Calculated properties

Calculations on RbMnSn2Cl8 in P-1 with r2SCAN+U+rVV10 shifted to the HSE06 gap yield a calculated blueshift of the absorption onset from the bandgap of 0.14 eV, a direct absorption onset at α = 10 μm⁻¹ of 2.50 eV, an α_direct at λ = 589 nm of 8.3 per μm and a photovoltaic efficiency limit of a 0.5 μm film from direct optical transitions of 27.3 %.
With r2SCAN+rVV10, we obtain for AmOAt in P4/nmm, tetragonal a volume per atom of 25.9 Å3/atom.
Calculations on LiLa(CN2)2 in P21/m with DFT-r2SCAN yield a La 5d orbital occupancy per atom of 1.2, a mean energy of the filled lanthanum 5d states measured from the valence band edge of -3.72 eV, a La 4f orbital occupancy per atom of 0.2, a mean energy of the filled lanthanum 4f states measured from the valence band edge of -2.29 eV, a C 2p orbital occupancy per atom of 1.9 and a mean energy of the filled carbon 2p states measured from the valence band edge of -4.69 eV.
With DFT-r2SCAN, we obtain for Ti4C2SbAs in P-6m2, hexagonal (remark: metallic, and in good metals electrons carry most of the heat) an electronic thermal conductivity at room temperature from the Wiedemann–Franz law (PBEsol) of 25 W/(m K), a Pugh ratio (K/G) of 1.85, a longitudinal sound velocity of 6.75 km/s, a speed of sound (transverse waves) of 3.79 km/s, an average acoustic velocity of 4.21 km/s, a Debye temp. of 520 K and a minimum lattice thermal conductivity of 1.4 W/(m K).